DFT results

## CdGePAs [I212121]
DFT-PBEsol results
remark: doubtful: the gap is so narrow that the bands may be inverted
directionally averaged hole effective mass (harmonic mean): 0.056 mₑ

## BaTe4O9 [C2/c], N_O, site 8f at 0.01 0.5 0.06, in the growth that favours it most
r2SCAN with HSE06 band edges results
remark: further charges may be stable
ΔHf (EF = E_VBM + Eg/2): 2.59 eV